DFT results

monoclinic HgMnH6 [C2/m, #12] by hybrid DFT (HSE06) (remark: another spin order may be lower) → total magnetic moment 3.02 μB per formula unit
triclinic Tl5Sb10As3S22 [P1, #1] by r2SCAN+rVV10 → magnetic moment per formula unit 0.00 μB
Fe8Co3Au [P4/mmm] by DFT (r2SCAN) (remark: the magnetic order is undecided) → total spin moment 0.00 μB/formula unit
U2ReAl3 [P63/mmc] by rVV10 (remark: another spin order may be lower) → magnetic moment 4.54 μB/formula unit
LaMn2Si2 [I4/mmm] by DFT (PBE) (remark: other calculations of this phase find no net moment) → net moment 3.53 μB/formula unit
rhombohedral Li4RuCo3O8 [R-3m, #166] by PBE+U (remark: another spin order may be lower) → magnetic moment per formula unit 10.99 μB
tetragonal BiTiO3 [P4_12_12, #92] by r2SCAN+U+rVV10 → magnetic moment per formula unit 0.00 μB
monoclinic NiCr(PO4)2 [P2_1/m, #11] by r2SCAN+U → net magnetic moment 0.00 μB per formula unit
Co8Al [I4/mmm] by BLYP → net moment per formula unit 11.57 μB
Lu4CoGa6Al6 [Im-3m] by DFT (PBE) → net moment per formula unit 0.00 μB
cubic LiPt2Al [Fm-3m, #225] by DFT (PBE) → net magnetic moment 0.00 μB/formula unit
orthorhombic thallium(I) nitrate [Pnma, #62] by DFT (PBEsol) → net magnetic moment 0.00 μB per formula unit
tetragonal CeAsS [P4/nmm, #129] by DFT (PBE) (remark: other calculations of this phase find no net moment) → total spin moment 0.65 μB/formula unit
orthorhombic BaPd2Sn [Pmmn, #59] by DFT (r2SCAN) → total magnetic moment 0.00 μB/formula unit
Ni2SiO4 [Fd-3m] by r2SCAN+U → total magnetic moment 0.00 μB per formula unit
tetragonal TiVO4 [I4_1md, #109] by r2SCAN+D3(BJ) → net moment per formula unit 1.00 μB